Formula	Symmetry	Case	Theory	Remark	Pairing energy for Sr_Hf[+2] + Y_Hf[0] ⇌ (Sr_Hf-Y_Hf)[+2] (positive means attraction) [eV]
HfO₂	Pca2₁, #29	Y-Sr pair (Y_Hf–Sr_Hf)	PBE0	the host may rearrange around Sr_Hf–Y_Hf(+2); the host may rearrange around Sr_Hf(+2)	0.28